First-principles data

Q: What does r2SCAN meta-GGA give for CePaO4 (No. 141)?
A: The magnetization is 0.14 T and the spin polarization P at the Fermi energy is 90 %.

Q: What does PBEsol+DMFT at 600 K with a fixed double counting, paramagnetic give for KFe4Sb12 skutterudite (double counting: fixed, kelvin: 600)?
A: The paramagnetic DMFT band gap is 0.0 eV, the DMFT quasiparticle mass enhancement m*/m_b is 1.80, the Sommerfeld coefficient γ per formula unit from DMFT is 160.2 mJ/(mol K²), the long-time μ_loc (DMFT) is 0.90 Bohr magnetons and the equal-time local moment from DMFT is 1.83 Bohr magnetons.

Q: What does r2SCAN meta-GGA give for ZnGaPS (No. 160)?
A: The density is 4.12 g cm⁻³ and the energy of cohesion is 3.39 eV atom⁻¹.

Q: What does r2SCAN meta-GGA give for Li4PdGaO6 (C2)?
A: The atomic volume is 8.8 A^3/atom.

Q: What does r2SCAN+rVV10 give for Pnma PtSi(100) on Pnma Sr2Si(010)?
A: The shortest interfacial contact distance is 2.30 Å and the interface dipole is 2.72 eV.

Q: What does r2SCAN meta-GGA give for BaSrCaMoO6 (No. 216)?
A: The atomic volume is 14.4 A^3/atom.

When CdSe (P63mc) is measured, the band gap is 1.7 eV (300 K).
Q: What does DSH give for cadmium(II) selenide (CdSe) (No. 160)?
A: The calculated band gap E_g is 1.74 eV.

Q: What does r2SCAN meta-GGA give for Ti4Nb2In2C (No. 139)?
A: The E_f is -0.36 eV atom⁻¹.

Q: What does r2SCAN+rVV10 give for TlAuPuSe3 (Cmcm)?
A: The energy above the ground-state hull is 16 meV/atom, the energy of cohesion is 3.96 eV atom⁻¹, the density is 9.30 g cm⁻³ and the DFT+SOC formation energy is -0.938 eV atom⁻¹.

Q: What does r2SCAN meta-GGA give for CoGa3 (No. 63) (remark: metallic, and in good metals electrons carry most of the heat)?
A: The Pugh's ratio B/G is 2.05, the longitudinal sound velocity v_L is 4.86 km s⁻¹, the sound velocity v_T (shear mode) is 2.65 km s⁻¹, the average speed of sound is 2.95 km s⁻¹, the Debye temperature is 362 K and the minimum lattice thermal conductivity κ_min is 0.96 W/(m·K).

Q: What does r2SCAN+rVV10 give for the (100) surface of RbAgCdTe2 (Pnma)?
A: The specific surface energy is 0.32 J m-2.

Q: What does PET-OMAD-S (machine-learned potential) give for MgCd4S5 (No. 119)?
A: The E_f is -0.79 eV atom⁻¹.

Task: estimate the r2SCAN+SOC result for holes in bismuth sulphide (Bi2S3) (No. 166) (remark: The undoped crystal's own electrons and holes change the coefficient by 10 μV/K or more up to 10¹⁹ per cm³ at 600 K and up to 10²⁰ at 900 K, and the second set's often at heavier doping and lower temperature too. Those values, of which some even have their sign reversed, hang on the gap, and on giving electrons and holes the same relaxation time. r2SCAN usually makes a gap too narrow. HSE06 gives these bands a gap of 0.61 eV).
Answer: largest ratio of power factor to scattering time at 300 K 25 ×10¹⁰ W/(m K² s), largest ratio of power factor to scattering time at 600 K 57 ×10¹⁰ W/(m K² s) and largest ratio of power factor to scattering time at 900 K 84 ×10¹⁰ W/(m K² s)

Q: What does r2SCAN+rVV10 give for Ag2PbAuCl6 (No. 2)?
A: The DOS effective mass m_d* of the conduction band is 9.1 m_0, the effective DOS N_c (T = 300 K) is 6.9e+20 cm^-3, the energy difference from the first conduction band to the next with the same spin is 2.22 eV, the effective mass of a hole (m*_h) is 6.1 m_0, the valence band DOS mass is 9.9 m_0 and the valence band effective density of states N_v at 300 K is 7.8e+20 cm^-3.

Task: estimate the r2SCAN meta-GGA result for Bi substituting for Sn in Zr3SnO8 (P-43m) (1 in 4).
Answer: net spin magnetic moment per cell 1 Bohr magnetons and maximum local spin moment 0.157 Bohr magnetons

Q: What does r2SCAN meta-GGA give for Cs2Zn4V4O15 (No. 15)?
A: The a-axis hole effective mass is 4.1 m_0 and the hole effective mass along [010] is 23 m_0.

Task: estimate the a dielectric-dependent hybrid+SOC result for the junction between BiSc0.5Al0.5O3 and SrTi0.25Sn0.75O3 grown on SrTi0.25Sn0.75O3(001).
Answer: VBM of BiSc0.5Al0.5O3 relative to SrTi0.25Sn0.75O3 0.814 eV, calculated E_g(BiSc0.5Al0.5O3) 3.515 eV and calculated E_g(SrTi0.25Sn0.75O3) 5.160 eV

Q: What does r2SCAN meta-GGA give for a neutral Zn vacancy defect (VZn) in TiAg3Zn12 (No. 123) (2h site at (0.5, 0.5, 0.25), Zn-rich conditions)?
A: The E_f (unrelaxed) is 0.26 eV and the change in net magnetisation is 0.0 Bohr magnetons.

Task: estimate the r2SCAN meta-GGA result for beta-TiCu3 (under uniaxial strain of -1% in the [100] direction).
Answer: DOS near E_F (about ±0.2 eV) 0.613 states/eV per atom, E_strained − E_unstrained 0.955 meV/atom and uniaxial stress σ (positive in tension) -2.507 GPa

Task: estimate the r2SCAN+rVV10 result for Na(110) on BaSiO3(001) (remark: this method failed a lab check: work of separation).
Answer: interfacial work of separation 0.398 J m-2

Q: What does LAK give for Sr2BiSbO6 (No. 12)?
A: The atomic volume is 15.1 A^3/atom.

Q: What does r2SCAN+rVV10 with HSE06 band edges give for ZrTe3(001)/CaPtO3(010) (remark: this method failed a lab check: a barrier's change between two metals on one substrate)?
A: The n-type SBH is 2.08 eV and the p-type SBH is 1.03 eV.

Q: What does vdW-DF2 give for Mn2Ga2Si (P-3m1) (no spin) (remark: doubtful: it includes the strain energy of another functional's geometry)?
A: The total energy relative to the ferromagnetically initialized calculation is 334.7 meV per Mn atom.

Task: estimate the r2SCAN meta-GGA result for BaRhGa6 (P4/mmm).
Answer: interband contribution to ε_2 at 3 eV 14 and interband contribution to ε_2 at 5 eV 7.0

Q: What does PET-OMat-S (machine-learned potential) give for K2TiBr4Cl2 (No. 139)?
A: The lowest optical phonon frequency at Γ (imaginary shown as negative) is -32.05 cm⁻¹.

Q: What does DFT-LDA give for the (010) surface of Cu2SnTe3 (Imm2) (19.3 Å film)?
A: The DOS near E_F (about ±0.2 eV) is 0.120 states/eV per atom.

Task: estimate the r2SCAN meta-GGA result for TiSn2O6 (No. 136).
Answer: unit-cell parameter a 4.704 Å and unit-cell parameter c 9.383 Å

Task: estimate the r2SCAN with HSE06 band edges result for a substitutional N impurity at the O site (NO) in kyanite (Al2SiO5) (Wyckoff position 2i (0.26, 0.5, 0.72)).
Answer: emission FWHM at 300 K for electron capture in charge state 0 0.83 eV

Task: estimate the r2SCAN meta-GGA result for Rh2InAs (No. 14).
Answer: E_f -0.54 eV atom⁻¹

Task: estimate the r2SCAN with HSE06 band edges result for a substitutional Mg impurity at the Y site (MgY) in Ba3Y2O6 (No. 139).
Answer: E_ZPL (electron capture, initial charge 0) 3.08 eV, Franck-Condon shift d_FC for capture of an electron by a center of charge 0 1.10 eV, average phonon energy for electron capture in charge state 0 46 meV, lower bound on the Huang–Rhys factor S for electron capture in charge state 0 23.7, classical electron capture barrier ΔE_b (initial charge 0) 0.89 eV and PL peak position for radiative electron capture by the 0 charge state 1.98 eV

Q: What does r2SCAN meta-GGA give for Gd3NbO7 (No. 63)?
A: The density is 7.48 g cm⁻³.

Q: What does r2SCAN+U give for Ba2ZrVO6 (I4/mmm)?
A: The root mean square atomic displacement (O, ∥ c, 298 K) is 0.080 Å and the r.m.s. amplitude of thermal vibration of O transverse to the c-axis at T = 298 K is 0.080 Å.